With r²SCAN, we obtain for AuO$_2$Rb [Cmcm] an electron–LO-phonon coupling constant α$_e$ of 4.67, a polaron binding energy for electrons of 148 meV, an e⁻ polaron eff. mass of 7.1 mₑ, a Fröhlich polaron coupling constant for holes of 6.54 and a ⟨ħω_LO⟩ of 30 meV.
Calculations on CF$_2$Sc$_2$ [C2/m] with r²SCAN yield a shear modulus of 27 GPa and an E-modulus of 72 GPa.
Calculations on In$_2$Pt$_2$Sr [I4/mmm] with r²SCAN yield a ρλ product along the least favorable axis of 15.2 ×10⁻¹⁶ Ω m².
With r²SCAN+rVV10, we obtain for RuSb$_2$Y$_6$ [P$\bar{6}$2m] a DOS(E$_F$) (with SOC) of 0.55 per eV per atom.
With HSE06+BSE, we obtain for HfLa$_2$O$_6$Sr [R$\bar{3}$] (remark: doubtful) an exciton binding energy (lowest direct state) of 0.724 eV, an excitation energy of the lowest-lying bright excitonic state of 5.183 eV and a BSE refractive index at 589 nm of 2.119.
With r²SCAN+rVV10, we obtain for AuZn(100) [Pm$\bar{3}$m] grown on BaAgP(10$\bar{1}$0) [P6$_3$/mmc], coincidence cell 2 (remark: this method failed a lab check: work of separation) an interface separation energy of 1.83 J/m2.
Calculations on Pt(111) [Fm$\bar{3}$m]/CdSe(10$\bar{1}$0) [P6$_3$mc] with r²SCAN+rVV10 with HSE06 band edges (remark: this method failed a lab check: a barrier's change between two metals on one substrate) yield a barrier height Φ$_{Bn}$ of 0.295 eV and a barrier height Φ$_{Bp}$ of 1.16 eV. Experimentally, Pt on CdSe has a Schottky barrier for electrons of 0.37 eV (300 K).
With r²SCAN+U, we obtain for NiO [Fm$\bar{3}$m] a lattice vibrational free energy at 50 K of 60 meV per atom, a lattice vibrational free energy at 100 K of 60 meV per atom, a lattice vibrational free energy at 200 K of 52 meV per atom, a lattice vibrational free energy at 298 K of 37 meV per atom, a lattice vibrational free energy at 600 K of -47 meV per atom and a lattice vibrational free energy at 1000 K of -215 meV per atom.
Calculations on Nb2Pt3 [Immm] with r²SCAN yield a Nb 4d PDOS per atom integrated over occupied states of 4.2, a DOS-weighted average of E − E$_F$ over occupied Nb 4d states of -2.82 eV, a Pt 5d PDOS per atom integrated over occupied states of 8.8 and a DOS-weighted average of E − E$_F$ over occupied Pt 5d states of -3.97 eV.
Calculations on GaAsO4 [I41md] with r²SCAN yield a density of 6.05 g/cc and a cohesive energy E$_c$ of 4.44 eV per atom. In experiments on GaAsO4 (hexagonal, P3121), the density is 4.2 g/cm³.
Calculations on HfO$_4$Sn [P2/c] with GGA-PBEsol yield an average volume per atom of 12 Å³ per atom.
With r²SCAN, we obtain for Ga$_2$LaMg$_3$ [Immm] an electron population outside the atomic regions per formula unit of 0.05.